Computed values

WC predicts that Cu1 Ni1 Zr4 (I422, no. 97) (remark: doubtful: it includes the strain energy of another functional's geometry) has an E_f of -0.24 eV per atom.

r2SCAN gives Al3 F12 K2 Rb1 (R-3m, no. 166) a per-atom electron population of the occupied F(2p) states of 5.7 and a band center ε_2p − E_VBM of occupied F states of -1.75 eV.